With HSE06, we obtain for the (10-10) surface of Zn5Te4Se [P3m1, trigonal] (outermost layer Zn5Te5, subsurface Zn5Te3Se2, from the bulk band edges) an E_vac − E_VBM of 5.6 eV.

With r²SCAN with spin–orbit coupling, we obtain for hole-type charge carriers in La3YSc4O12 [Pm, monoclinic] a largest ratio of power factor to scattering time at 300 K of 15 ×10¹⁰ W/(m K² s) and a largest ratio of power factor to scattering time at 600 K of 19 ×10¹⁰ W/(m K² s).

With r²SCAN, we obtain for Sc5SeS4 [R-3m, rhombohedral] a superconducting critical temperature Tc at μ* = 0.10 of 9.9 K and a superconducting critical temperature Tc at μ* = 0.16 of 6.1 K.

With r²SCAN, we obtain for Ir3ZnGa2 [P4/mmm] an absorptive part of the interband relative permittivity at 0.5 eV of 23, an absorptive part of the interband relative permittivity at 0.75 eV of 15, an absorptive part of the interband relative permittivity at 1 eV of 13, an absorptive part of the interband relative permittivity at 1.25 eV of 13, an absorptive part of the interband relative permittivity at 1.5 eV of 15 and an absorptive part of the interband relative permittivity at 2 eV of 15.

Calculations on Si4C3Ge [P-43m, cubic] (at 4 GPa) with WC yield a D(E) averaged from about 0.2 eV below to about 0.2 eV above EF of 0.150 states/eV per atom.

Calculations on ScNb6Sn6 [P6/mmm, hexagonal] with r²SCAN yield a first-neighbor distance r(Nb–Nb) of 2.88 Å, a shortest Nb–Sn bond length of 2.91 Å and a shortest Sc–Sn bond length of 3.00 Å.

With r²SCAN, we obtain for CaYCu2 [Amm2, orthorhombic] a Bader partial charge averaged over Ca sites of 1.30 e, a Bader partial charge averaged over Y sites of 1.46 e and a Bader partial charge averaged over Cu sites of -1.38 e.

With r²SCAN, we obtain for the (0 0 1) surface of SrAuZn2Al [Imm2, orthorhombic] (outermost layer Zn, subsurface ZnAl) a work function of 4.2 eV.

Calculations on the (10-11) surface of Mn3AlI7 [R-3, rhombohedral] with r²SCAN+U+rVV10 yield an E_surf of 0.2 J m-2.

Calculations on C7H3NO4Pb [P2_1/c, monoclinic] with r²SCAN+rVV10 yield a shortest C–H bond length of 1.08 Å, a shortest C–O bond length of 1.24 Å, a shortest C–N bond length of 1.33 Å, a first-neighbor distance r(C–C) of 1.39 Å and a shortest Pb–O bond length of 2.39 Å.

Calculations on Ba3In2MoO9 [Immm, orthorhombic] (at 300 K) with r²SCAN yield a lattice thermal conductivity along the a axis within a single 100 nm grain of 2.2 W m-1 K-1, a κL along b in a single 100 nm grain of 2.3 W m-1 K-1 and a lattice contribution to the thermal conductivity along c within one grain of size 100 nm of 1.9 W m-1 K-1.

With r²SCAN, we obtain for Ni3InGe2 [P6/mmm, hexagonal] (remark: metallic, and in good metals electrons carry most of the heat) a bulk modulus divided by modulus of rigidity of 2.14, a longitudinal acoustic velocity of 5.34 km/s, a transverse wave speed cT of 2.86 km/s, a mean sound velocity vm of 3.20 km/s, a Debye temperature (ΘD) of 389 K and a minimum lattice thermal conductivity of 1.0 W m-1 K-1.

With r²SCAN, we obtain for Na2Cu2CaBi2 [R-3m] a cell volume per atom of 25 A^3/atom.

With r²SCAN+rVV10, we obtain for the tetragonal LaCuOSe(102)/cubic InP(110) interface a work of separation W_sep of 0.807 J m-2, a minimum atom–atom distance between film and substrate of 2.22 Å and an interfacial dipole of -0.933 eV.

With SevenNet-l3i5 (machine-learned potential), we obtain for NbNi2Si3 [P-4m2, tetragonal] a lowest q = 0 optical phonon frequency ν_opt (minus sign if imaginary) of 127.6 cm⁻¹.

Calculations on amorphous Ti44Hf32Y24 oxide with r²SCAN+rVV10 (remark: a learned potential made the glass) yield a dens. of 6.17 g/cm^3.

With PET-OMAD-S (machine-learned potential), we obtain for In2GaAl2BAs6 [Cm, monoclinic] a longitudinal wave velocity of the polycrystalline aggregate of 4.765 km/s, a polycrystalline shear wave velocity of 2.644 km/s and a θD from the mean sound velocity of 309.8 K.

With r²SCAN, we obtain for Ti4VN4 [I4/m, tetragonal] a formation energy per atom of -1.7 eV atom⁻¹.

Calculations on LaZnSn [P-6m2, hexagonal] with r²SCAN yield a formation energy per atom of -0.7 eV atom⁻¹.

Calculations on CuScTeO6 [P4_2nm, tetragonal] with r²SCAN shifted to the HSE06 gap yield a calculated excess of the optical onset over the energy gap of 0.26 eV, a photon energy hν at the 10 per micron onset of direct absorption of 2.43 eV, a direct-transition absorption coefficient α(589 nm) of 0.20 per μm and a maximum theoretical PV efficiency for a 0.5-micrometer-thick absorber (direct absorption only) of 16.5 %.

With r²SCAN+rVV10, we obtain for FrGdCdTe3 [Cmcm, orthorhombic] a Bader partial charge averaged over Fr sites of 0.79 e, a Bader partial charge averaged over Gd sites of 1.77 e, a Bader partial charge averaged over Cd sites of 0.48 e and a Bader partial charge averaged over Te sites of -1.01 e.

With PBEsol, we obtain for WTa [Cmme, orthorhombic] (on the lattice of WMo) a D(E) averaged from about 0.2 eV below to about 0.2 eV above EF of 0.625 states/eV per atom.

With r²SCAN, we obtain for Pt2Ga2Al [P-3m1, trigonal] an unscreened Drude plasma frequency ħω_p of 5.62 eV, a lowest bare plasma energy over all polarisations of 4.79 eV, a lowest plasmon energy of 16.96 eV, a solar-weighted absorptance of an optically thick sample of 46 %, a T_lum (film thickness 10 nm) of 30 % and a width of the hyperbolic region of 0.00 eV.

With r²SCAN, we obtain for PtNiGe2Si2 [R-3m, rhombohedral] a lowest q = 0 optical phonon frequency ν_opt (minus sign if imaginary) of 57.36 cm⁻¹.

With r²SCAN, we obtain for Be4AlO4N [P1] a cell volume per atom of 8 A^3/atom.

Calculations on Ti3AuN [Pm-3m, cubic] with MS1 yield a magnetization M of 0.2 μB/atom.

Calculations on Sr2LaCu3O7 [Pmmm, orthorhombic] with r²SCAN yield a G of 55 GPa and a Young's modulus E of 146 GPa.

With r²SCAN, we obtain for Ba6AgAu5 [Immm] a CIELAB lightness L* of 65, an a* (CIELAB colour) of 2, a color parameter b* of -6 and a C*ab of 6.

With PET-OMat-S (machine-learned potential), we obtain for Y3Ni3Zn2N2 [R-3m, rhombohedral] (remark: without LO-TO splitting) a highest-frequency Γ mode without LO–TO splitting of 557 cm⁻¹.

With r²SCAN, we obtain for Zr5CoSn3 [P6_3/mcm, hexagonal] an electron occupation of the 4d subshell per zirconium atom of 3.2, a DOS-weighted average of E − EF over occupied Zr 4d states of -1.75 eV, an electron occupation of the 3d subshell per cobalt atom of 7.7, a DOS-weighted average of E − EF over occupied Co 3d states of -2.58 eV, an electron occupation of the 5s subshell per tin atom of 1.3 and a DOS-weighted average of E − EF over occupied Sn 5s states of -7.80 eV.

With r²SCAN+rVV10, we obtain for the fluorite CaF2(111)/rhombohedral MoS2(0001) interface a work of separation W_sep of 0.248 J m-2, a minimum atom–atom distance between film and substrate of 3.08 Å and an interfacial dipole of 0.127 eV.

Calculations on Tl3Cu2F7 [I4/mmm, tetragonal] with r²SCAN yield a magnetization M of 0.0 μB/atom.